Calculated properties

* MgCu2-type YNi2(110) deposited on chalcopyrite-type ZnSnSb2(110): r²SCAN+rVV10 (remark: this method failed a lab check: work of separation) work of separation 2.53 J/m^2
* intermetallic MgNiPtIn (F-43m): DFT-r2SCAN unscreened Drude plasma frequency ħω_p 6.83 eV, position of the lowest plasmon resonance 13.49 eV, localized surface plasmon resonance quality factor −ε1/ε2 at 633 nm 0.03, solar-weighted absorptance of an optically thick sample 35 %, luminous transmittance T_lum for a 10 nm thin film 30 %, average interband ε₂ between 800 and 2500 nm 10
* η2-CuAl, +2.25% biaxial strain in the (001) plane, other dimensions held: DFT-r2SCAN electronic density of states near the Fermi level (within about 0.2 eV) 0.201 states/eV per atom, strain energy 11.67 meV atom⁻¹, mean biaxial stress (tension positive) 5.993 GPa
* Sn4SrSe2S3 (Imm2): DFT-r2SCAN mean atomic volume 26.5 Å3/atom